First-principles data

GGA-PBEsol predicts that Al3Ga3NP3As2 [Pm, monoclinic] has a formation energy referenced to the Pm phases of Ga6NP3As2 and Al6NP3As2 of 12.45 meV/atom.